r2SCAN+rVV10 predicts that Nb<sub>2</sub>CAs MAX phase has a conventional cell volume (8 atoms) of 114.2 Å³.